Crystal; Symmetry; Functional; Solar absorptance αs (opaque) [%]; Light transmittance τv of a 10 nm layer [%]; Spectral extent of optical hyperbolicity [eV]; Interband ε2 averaged over 800–2500 nm
Na3Cd2IrO6; C2/m; r²SCAN; 79; 81; 0.64; 4.0
mercuric selenide; Pmmn; r2SCAN+rVV10; 65; 39; 0.00; 3.1